r²SCAN predicts that Mo2GaC MAX phase has a cell volume V of 106.2 Å³ and a number of atoms in the cell of 8.
PBEsol predicts that TaPO5 (space group P4/nmm) has a unit-cell volume (14 atoms) of 166.6 Å³.
r2SCAN+rVV10 predicts that the francium selenide Fr2Se2 (space group P-62m) has a unit cell volume of 544.1 Å³ and a number of atoms in the cell of 12.
r²SCAN predicts that Li2B3C13 (space group P-6m2) has a unit cell volume of 170.5 Å³ and a number of atoms in the cell of 18.
PBEsol predicts that chalcopyrite CdSnP2 (space group I-42d) has a volume of the conventional unit cell of 399.1 Å³ and a number of atoms in the cell of 16.
PBEsol gives CuAu3Ag2In4Sn2 (space group Pmm2) a unit cell volume (12 atoms) of 263.3 Å³.
LDA predicts that Sr2HgO2Br2 (space group C2/m) has a volume of the unit cell (14 atoms) of 308.7 Å³.
rVV10 predicts that Ge2Au2Te5 (space group P-3m1) has a unit-cell volume (9 atoms) of 244.6 Å³.
MACE-MPA-0 (machine-learned potential) gives FePdNi intermetallic (space group C2/m) a cell volume V of 155.9 Å³ and a number of atoms in the cell of 12.
MACE-MPA-0+D3(BJ) (machine-learned potential) gives BiSbSe2Te (space group R3m) a cell volume V (hexagonal axes) of 436.2 Å³, a number of atoms in the cell of 15 and a volume per atom of 29.08 Å³.
r²SCAN predicts that the magnesium palladium antimonide Mg2Pd9Sb (space group P4/mmm) has a unit cell volume (12 atoms) of 186.5 Å³.
r2SCAN+rVV10 predicts that Cs3BAs2 (space group C2/c) has a unit cell volume (24 atoms) of 919.4 Å³ and a volume per atom of 38.31 Å³.
PET-OMat-S (machine-learned potential) predicts that La3RuIn intermetallic (space group Fmmm) has a unit-cell volume of 1159 Å³ and a number of atoms in the cell of 40.
LAK predicts that the barium zinc phosphide Ba2ZnP2 (space group Ibam) has a cell volume V of 589.4 Å³, a number of atoms in the cell of 20 and a volume per atom of 29.47 Å³.
vdW-DF2 predicts that the magnesium zinc oxide MgZn3O4 (space group Cm) has a conventional cell volume of 207.2 Å³ and a number of atoms in the cell of 16.
r²SCAN gives W2Fe6SiGe3 (space group I4mm) a conventional cell volume of 281.6 Å³ and a number of formula units Z of 2.